When (H3O)2NaAl3F12 in R-3m is calculated with r2SCAN+rVV10, the total spin moment per formula unit is 0.00 μB. We ran r2SCAN+rVV10 on InAsO4 in Pbcn and found that its magnetic moment is 0.00 μB/formula unit. We ran DFT-r2SCAN on DyPd3Be2 in P6/mmm (remark: 4f moments left out) and found that its magnetic moment per formula unit is 0.00 μB. When γ′-Co4N is calculated with DFT (LDA), the magnetic moment is 6.08 μB per formula unit. We ran DFT-r2SCAN on Ag2BiCu2Pd2O8 in Fmmm and found that its net magnetic moment is 2.41 μB per formula unit. When Nb4Tc4H in P4/mmm is calculated with DFT-r2SCAN, the net magnetic moment is 0.00 μB/formula unit. We ran DFT-r2SCAN on Sr24Hf6O35Se in P1 and found that its magnetic moment is 0.00 μB per formula unit. We ran DFT-PBEsol on Sc5Co4Pt in P4/mmm and found that its magnetic moment is 1.20 μB/formula unit.